Calculated properties

r²SCAN+rVV10 gives Ca3SbP (Pmma) a σ$_{abs}$/V for a small spherical nanoparticle in water at λ = 400–700 nm of 7.6 μm²/μm³ and a σ$_{abs}$/V for a small spherical nanoparticle in water at λ = 700–1350 nm of 0.82 μm²/μm³.

r2SCAN meta-GGA gives Ca$_{3}$Ru$_{2}$O$_{7}$ (P2/c) a magnetization of 0.32 T and a Fermi-level spin polarization of -100 %.

r2SCAN meta-GGA gives Ti$_{3}$Sn (I4/mmm) a closest Ti–Sn contact distance of 2.87 angstrom and a d$_{NN}$(Ti–Ti) of 2.87 angstrom.

r2SCAN meta-GGA gives Zr$_{3}$AuC$_{2}$ (P6$_{3}$/mmc) a closest Zr–C contact distance of 2.28 angstrom and a closest Zr–Au contact distance of 2.95 angstrom.

r²SCAN+rVV10 gives Pnnm Zr2Se(010) on P-4m2 InGaSb2(100) [zincblende (110)] (remark: this method failed a lab check: work of separation) a work of separation of 1.87 J m-2.

HSE06 hybrid DFT gives cubic SrSnO3 (Pm-3m) a theoretical bandgap energy of 3.1 eV. In the lab, SrSnO3 (Pnma) shows a band gap of 3.93 eV.

r2SCAN meta-GGA gives Ho4NiRh3 (Pmmm) a cell volume per atom of 19 Å3/atom.

r²SCAN+rVV10 gives L12 HfAl3 (Pm-3m) a r2SCAN+rVV10 work of adhesion to MgO(001) of 1.51 J m-2.

r2SCAN meta-GGA predicts that La$_{4}$Mg$_{5}$Sn$_{6}$ (Cmc2$_{1}$) has a DOS(E$_{F}$) of 0.10 per eV per atom.

r²SCAN+SOC predicts that antimony-site tellurium in SrCu$_{2}$SnSb$_{2}$ (P$\bar{3}$m1) (1 in every 8 substituted) has a ΔE$_{sub}$ of -0.3 eV.

r2SCAN meta-GGA predicts that Y$_{5}$O$_{4}$F$_{7}$ (C2) has a formation energy relative to the convex hull of 14 meV atom⁻¹, a crystal binding energy relative to isolated atoms of 6.65 eV/atom and a mass per unit volume of 5.14 g cm⁻³.

PBEsol+DMFT at 600 K with a fixed double counting, paramagnetic predicts that Co2NiAl2 (I4mm) (double counting: fixed, bands: pbesol, kelvin: 600) has a paramagnetic DMFT band gap of 0.0 eV, a mass renormalisation factor within DMFT of 1.79, a Sommerfeld parameter γ per f.u. in dynamical mean-field theory (DMFT) of 24.4 mJ/(mol K²), a maximum single-axis long-lived local moment of the paramagnetic phase from DMFT of 0.53 μB and a largest DMFT instantaneous on-site magnetic moment (z component) of 1.45 μB.